crystal & symmetry & case & method & vacuum work function [eV] \\
\hline
Rh2CoSb & I4/mmm & (001) surface, ending in half a plane of CoSb over 2 Rh & DFT-r2SCAN & 4.4 \\
CaMgIn(001) surface & Pnma & 17.5 Å thick & r2SCAN+SOC & 3.1 \\
SrAgZn(101) surface & Imm2 & top layer a half-occupied layer of Ag, then Sr & DFT-r2SCAN & 3.2 \\
Mg4In2N(103) surface & I4_1/amd & top layer Mg2In, then Mg2InN & DFT-r2SCAN & 3.7 \\
ZnPdGaO4(11-1) surface & C2/m & top layer 2 O, then PdGa & DFT-r2SCAN & 5.9 \\
CaNi4Si2(101) surface & I4/mcm & 12.7 Å thick & MGGAC & 3.8 \\
CeMg2Si2-type BaPd2As2(001) surface & - & top layer a half-occupied layer of Ba, then As & DFT-r2SCAN & 2.0 \\
TiNb2 & P21/m & (40-1) surface & r2SCAN+rVV10 & 4.5 \\